Simulation summary

At the r2SCAN level, As₂BaCrCu [I-4m2, no. 119] shows a theoretical energy gap E_g in the insulating spin channel of 0.87 eV.

According to r2SCAN, EuO₆PtSr₂ [P2₁/c, no. 14] has a theoretical energy gap E_g in the insulating spin channel of 2.96 eV.